Computed values

C11H14N2O2 in C2/c, No. 15 was studied in r²SCAN+rVV10, where its C44 equals 11.9 GPa, its C55 equals 6.1 GPa, its C66 equals 8.8 GPa, its C15 equals -0.7 GPa, its C25 equals -0.8 GPa and its C35 equals -2.0 GPa.
UZnSr2O6 in P2_1/c, No. 14 was studied in r2SCAN, where its C46 equals 4.5 GPa.
C10H8MnN14 in P-1, No. 2 was studied in r²SCAN+rVV10, where its C45 equals 0.2 GPa, its C46 equals -0.5 GPa and its C56 equals -1.1 GPa.
Pt2SrSi2 in P4/nmm, No. 129 was studied in r2SCAN, where its C11 equals 196 GPa, its C12 equals 64.3 GPa, its C13 equals 107 GPa, its C33 equals 180 GPa, its C44 equals 66.7 GPa and its C66 equals 17.2 GPa.
Al3AgSc2 in Fmmm, No. 69 was studied in r2SCAN, where its C11 equals 126 GPa, its C12 equals 55.6 GPa, its C13 equals 49.3 GPa, its C22 equals 184 GPa, its C23 equals 56.5 GPa and its C33 equals 196 GPa.
GeO in Imm2 was studied in r²SCAN+rVV10 (remark: elastically unstable), where its C11 equals 128 GPa, its C12 equals -1.3 GPa, its C13 equals 17.0 GPa, its C22 equals 14.7 GPa, its C23 equals 0.1 GPa and its C33 equals 20.6 GPa.
Within r²SCAN+rVV10, GeB2O5 in P1, No. 1 is found to have a C44 of 12.5 GPa, a C55 of 8.9 GPa, a C66 of 46.7 GPa, a C14 of 2.1 GPa, a C15 of 1.7 GPa and a C16 of 17.5 GPa.
SnIn4AgS8 in R3m, No. 160 was studied in r2SCAN, where its C11 equals 104 GPa, its C12 equals 56.1 GPa, its C13 equals 49.7 GPa, its C33 equals 97.0 GPa, its C44 equals 17.6 GPa and its C14 equals 9.9 GPa.
Nd10S19 in P4_2/n, No. 86 was studied in r2SCAN, where its C11 equals 147 GPa, its C12 equals 46.0 GPa, its C13 equals 50.0 GPa, its C33 equals 154 GPa, its C44 equals 38.4 GPa and its C66 equals 49.6 GPa.
Al8CuSc2 in P4/mmm, No. 123 was studied in r2SCAN, where its C11 equals 194 GPa, its C12 equals 22.7 GPa, its C13 equals 63.5 GPa, its C33 equals 167 GPa, its C44 equals 53.9 GPa and its C66 equals 66.6 GPa.
Mn2CuO6 in P-31m, No. 162 was studied in r²SCAN+U+rVV10, where its C11 equals 311 GPa, its C12 equals 109 GPa, its C13 equals 19.8 GPa, its C33 equals 44.4 GPa, its C44 equals 10.4 GPa and its C15 equals 2.6 GPa.
Within r2SCAN, TaNb5C4 in C2/m is found to have a C46 of -27.8 GPa.
Y3CoGa3Ge2 in P-62m was studied in r2SCAN, where its C11 equals 147 GPa, its C12 equals 50.4 GPa, its C13 equals 54.0 GPa, its C33 equals 187 GPa and its C44 equals 88.7 GPa.
LaInWO6 in P-31c was studied in r2SCAN, where its C11 equals 244 GPa, its C12 equals 135 GPa, its C13 equals 94.6 GPa, its C33 equals 140 GPa, its C44 equals 50.5 GPa and its C15 equals 18.5 GPa.
Within r2SCAN, K4P2O6·4H2O in Cc, No. 9 is found to have a C11 of 58.5 GPa, a C12 of 24.8 GPa, a C13 of 19.4 GPa, a C22 of 46.4 GPa, a C23 of 31.4 GPa and a C33 of 51.3 GPa.
Ta2Sc2C3 in C2/m, No. 12 was studied in r2SCAN, where its C11 equals 291 GPa, its C12 equals 84.9 GPa, its C13 equals 118 GPa, its C22 equals 392 GPa, its C23 equals 83.1 GPa and its C33 equals 398 GPa.